DFT results

With r2SCAN with HSE06 band edges, we obtain for a titanium-on-hafnium antisite defect (Ti_Hf) in hafnium titanate (HfTiO₄) [P2/c, No. 13] a no. of unpaired e⁻ (charge +3) of 1, a no. of unpaired e⁻ (charge +2) of 0.00, a no. of unpaired e⁻ (charge 0) of 0.00 and a no. of unpaired e⁻ (charge -1) of 1.

Calculations on interstitial Cr in C [Fd-3m] with r2SCAN with HSE06 band edges yield a no. of unpaired e⁻ (charge +2) of 0.00, a no. of unpaired e⁻ (charge +1) of 1, a no. of unpaired e⁻ (charge 0) of 0.00 and a no. of unpaired e⁻ (charge -1) of 1.

Calculations on C on N's site in SrSiN2 [P21/c] (site 4e at 0.28 0.73 0.12) with r2SCAN with HSE06 band edges yield a no. of unpaired e⁻ (charge +1) of 2, a no. of unpaired e⁻ (charge 0) of 1 and a no. of unpaired e⁻ (charge -1) of 0.00.

With r2SCAN with HSE06 band edges, we obtain for titanium at the aluminum position (Ti_Al) in delafossite silver aluminum oxide [R3̄m, No. 166] (remark: further charges may be stable) a no. of unpaired e⁻ (charge +1) of 0.00 and a no. of unpaired e⁻ (charge 0) of 1.